Simulation summary

Crystal & Symmetry & Method & Result \\
\hline
orthorhombic La$_{4}$Pt$_{7}$ & C222 & r2SCAN & interband ε$_{2}$ at 0.5 eV 59; interband ε$_{2}$ at 0.75 eV 33; interband ε$_{2}$ at 1 eV 28; interband ε$_{2}$ at 1.25 eV 20; interband ε$_{2}$ at 1.5 eV 17; interband ε$_{2}$ at 2 eV 13 \\
Mg3Zn7Al2 & R-3m & r2SCAN & interband ε$_{2}$ at 0.5 eV 110; interband ε$_{2}$ at 0.75 eV 93; interband ε$_{2}$ at 1 eV 95; interband ε$_{2}$ at 1.25 eV 72; interband ε$_{2}$ at 1.5 eV 53; interband ε$_{2}$ at 2 eV 28 \\
tetragonal SrLa$_{2}$InO & P4/mmm & r²SCAN+rVV10 & interband ε$_{2}$ at 0.5 eV 4.2; interband ε$_{2}$ at 0.75 eV 17; interband ε$_{2}$ at 1 eV 34; interband ε$_{2}$ at 1.25 eV 33; interband ε$_{2}$ at 1.5 eV 23; interband ε$_{2}$ at 2 eV 15 \\
tetragonal LaYSn & I4/mmm & r2SCAN & interband ε$_{2}$ at 3 eV 10; interband ε$_{2}$ at 5 eV 8.3 \\
monoclinic Mg$_{2}$Ir$_{2}$Si$_{3}$ & C2/m & r2SCAN & interband ε$_{2}$ at 3 eV 11; interband ε$_{2}$ at 5 eV 10 \\
tetragonal Y$_{2}$MgAu$_{4}$In & P4/mmm & r2SCAN & interband ε$_{2}$ at 3 eV 6.9; interband ε$_{2}$ at 5 eV 6.5 \\
tetragonal TiRh$_{5}$Ga$_{4}$ & P4/mmm & r2SCAN & interband ε$_{2}$ at 0.5 eV 53; interband ε$_{2}$ at 0.75 eV 45; interband ε$_{2}$ at 1 eV 34; interband ε$_{2}$ at 1.25 eV 21; interband ε$_{2}$ at 1.5 eV 18; interband ε$_{2}$ at 2 eV 19 \\
orthorhombic SrPdGa & Pbcm & r2SCAN & interband ε$_{2}$ at 3 eV 6.3; interband ε$_{2}$ at 5 eV 5.4 \\
tetragonal Y$_{2}$Pd$_{3}$PtGa$_{4}$ & P$\bar{4}$m2 & r2SCAN & interband ε$_{2}$ at 0.5 eV 96; interband ε$_{2}$ at 0.75 eV 59; interband ε$_{2}$ at 1 eV 37; interband ε$_{2}$ at 1.25 eV 25; interband ε$_{2}$ at 1.5 eV 17; interband ε$_{2}$ at 2 eV 10 \\
orthorhombic SrRhGa$_{4}$ & Cmcm & r2SCAN & interband ε$_{2}$ at 0.5 eV 109; interband ε$_{2}$ at 0.75 eV 73; interband ε$_{2}$ at 1 eV 43; interband ε$_{2}$ at 1.25 eV 36; interband ε$_{2}$ at 1.5 eV 28; interband ε$_{2}$ at 2 eV 19 \\
tetragonal VNi$_{15}$Si$_{4}$ & P4/mmm & r2SCAN & interband ε$_{2}$ at 3 eV 12; interband ε$_{2}$ at 5 eV 7.5 \\
Ir2ZnIn4 & R-3m & r2SCAN & interband ε$_{2}$ at 0.5 eV 67; interband ε$_{2}$ at 0.75 eV 42; interband ε$_{2}$ at 1 eV 30; interband ε$_{2}$ at 1.25 eV 25; interband ε$_{2}$ at 1.5 eV 18; interband ε$_{2}$ at 2 eV 16 \\
monoclinic Y$_{4}$SbPTe$_{2}$ & P2/m & r²SCAN+rVV10 & interband ε$_{2}$ at 3 eV 7.0; interband ε$_{2}$ at 5 eV 9.4 \\
monoclinic Y$_{5}$SbS$_{5}$ & C2/m & r²SCAN+rVV10 & interband ε$_{2}$ at 0.5 eV 8.5; interband ε$_{2}$ at 0.75 eV 7.9; interband ε$_{2}$ at 1 eV 3.5; interband ε$_{2}$ at 1.25 eV 2.8; interband ε$_{2}$ at 1.5 eV 1.6; interband ε$_{2}$ at 2 eV 0.73 \\
orthorhombic Y$_{2}$RuZn$_{2}$ & Immm & r2SCAN & interband ε$_{2}$ at 0.5 eV 63; interband ε$_{2}$ at 0.75 eV 48; interband ε$_{2}$ at 1 eV 31; interband ε$_{2}$ at 1.25 eV 22; interband ε$_{2}$ at 1.5 eV 21; interband ε$_{2}$ at 2 eV 16 \\
TiVGeC & P-3m1 & r2SCAN & interband ε$_{2}$ at 3 eV 16; interband ε$_{2}$ at 5 eV 15 \\
rhombohedral La$_{4}$MgAgZn$_{2}$ & R$\bar{3}$m & r2SCAN & interband ε$_{2}$ at 0.5 eV 69; interband ε$_{2}$ at 0.75 eV 31; interband ε$_{2}$ at 1 eV 28; interband ε$_{2}$ at 1.25 eV 29; interband ε$_{2}$ at 1.5 eV 26; interband ε$_{2}$ at 2 eV 20 \\
hexagonal YMgPd$_{2}$As$_{2}$ & P6$_{3}$/mmc & r2SCAN & interband ε$_{2}$ at 0.5 eV 26; interband ε$_{2}$ at 0.75 eV 16; interband ε$_{2}$ at 1 eV 9.3; interband ε$_{2}$ at 1.25 eV 6.8; interband ε$_{2}$ at 1.5 eV 7.8; interband ε$_{2}$ at 2 eV 9.7 \\
monoclinic Ni$_{3}$PdSe$_{8}$ & C2/m & r²SCAN+rVV10 & interband ε$_{2}$ at 3 eV 9.1; interband ε$_{2}$ at 5 eV 3.9 \\
rhombohedral Zr$_{3}$ON & R$\bar{3}$ & r2SCAN & interband ε$_{2}$ at 3 eV 12; interband ε$_{2}$ at 5 eV 7.9 \\
tetragonal BaAgAl$_{2}$Sn & I4mm & r2SCAN & interband ε$_{2}$ at 0.5 eV 31; interband ε$_{2}$ at 0.75 eV 23; interband ε$_{2}$ at 1 eV 10; interband ε$_{2}$ at 1.25 eV 14; interband ε$_{2}$ at 1.5 eV 16; interband ε$_{2}$ at 2 eV 29 \\
LaIr2GaSi & I4mm & r2SCAN & interband ε$_{2}$ at 0.5 eV 18; interband ε$_{2}$ at 0.75 eV 20; interband ε$_{2}$ at 1 eV 22; interband ε$_{2}$ at 1.25 eV 16; interband ε$_{2}$ at 1.5 eV 14; interband ε$_{2}$ at 2 eV 17 \\
cubic VCrFeGe & F$\bar{4}$3m & r2SCAN & interband ε$_{2}$ at 0.5 eV 16; interband ε$_{2}$ at 0.75 eV 22; interband ε$_{2}$ at 1 eV 30; interband ε$_{2}$ at 1.25 eV 18; interband ε$_{2}$ at 1.5 eV 15; interband ε$_{2}$ at 2 eV 31 \\
Ba2Au4Sn3Ge & P-4m2 & r2SCAN & interband ε$_{2}$ at 0.5 eV 66; interband ε$_{2}$ at 0.75 eV 38; interband ε$_{2}$ at 1 eV 21; interband ε$_{2}$ at 1.25 eV 22; interband ε$_{2}$ at 1.5 eV 18; interband ε$_{2}$ at 2 eV 14 \\
orthorhombic URe$_{2}$ & Cmcm & r2SCAN & interband ε$_{2}$ at 0.5 eV 125; interband ε$_{2}$ at 0.75 eV 94; interband ε$_{2}$ at 1 eV 72; interband ε$_{2}$ at 1.25 eV 58; interband ε$_{2}$ at 1.5 eV 47; interband ε$_{2}$ at 2 eV 37 \\
tetragonal Rh$_{5}$Zn$_{2}$GaB$_{2}$ & P4/mbm & r2SCAN & interband ε$_{2}$ at 3 eV 12; interband ε$_{2}$ at 5 eV 8.4 \\
monoclinic SrCuIn & C2/m & r2SCAN & interband ε$_{2}$ at 3 eV 8.5; interband ε$_{2}$ at 5 eV 3.4 \\
monoclinic Ag$_{2}$MgCl$_{5}$ & C2/m & r²SCAN+rVV10 & interband ε$_{2}$ at 3 eV 0.34; interband ε$_{2}$ at 5 eV 1.0 \\
La4GeSe3 & I4/mmm & r²SCAN+rVV10 & interband ε$_{2}$ at 3 eV 5.3; interband ε$_{2}$ at 5 eV 7.8 \\
tetragonal BaAg$_{2}$Zn$_{4}$ & I4/mmm & r2SCAN & interband ε$_{2}$ at 0.5 eV 83; interband ε$_{2}$ at 0.75 eV 46; interband ε$_{2}$ at 1 eV 25; interband ε$_{2}$ at 1.25 eV 25; interband ε$_{2}$ at 1.5 eV 27; interband ε$_{2}$ at 2 eV 24 \\
cubic CaIr$_{4}$As$_{12}$ & Im$\bar{3}$ & r2SCAN & interband ε$_{2}$ at 3 eV 19; interband ε$_{2}$ at 5 eV 14 \\
Heusler Fe$_{2}$CrGa & Fm$\bar{3}$m & r2SCAN & interband ε$_{2}$ at 3 eV 19; interband ε$_{2}$ at 5 eV 7.8 \\